Calculated properties

Formula; Space group; System; Functional; Result
C18H10F12I2N2; P-1, #2; -; r²SCAN+rVV10; "shear modulus 6.0 GPa; Young's modulus 15.7 GPa; Poisson ratio 0.31; density 2.40 g/cm³; hydrostatic bulk modulus 11.6 GPa; universal anisotropy index 7.5"
MnVO4; I41md; -; r²SCAN+U; formation energy -2.17 eV/atom
LiScPu2O8; Cmmm, #65; -; r²SCAN+U; formation energy -2.79 eV/atom
InGaSeS; P-3m1, #164; T = 600 K; r²SCAN+rVV10; "median speed (heat carriers along the worst direction) 1.2 km/s; median lifetime (heat carriers along the worst direction) 42 ps"
Cs2PbZr3O8; R3m, #160; -; DFT (r2SCAN); formation energy -2.88 eV/atom
Sr6N2Te3; R-3c, #167; T = 300 K; r²SCAN+rVV10; "lattice thermal conductivity 1.6 W/(m K); isotopically pure lattice thermal conductivity 1.6 W/(m K); lattice thermal conductivity in 100 nm grains 1.3 W/(m K); lattice thermal diffusivity 1.2 mm²/s; isochoric heat capacity 1.35 MJ/(m³ K); heat capacity weighted anharmonic linewidth percent of frequency 2.6"
tetragonal NbIr(101)/hexagonal MgMoN2(0001); -; -; r²SCAN+rVV10; "shortest distance across 2.68 Å; interface dipole 0.94 eV"
BaSrTa2O6; P4/mmm, #123; -; MACE-MPA-0 (machine-learned potential); volume 13.7 Å³/atom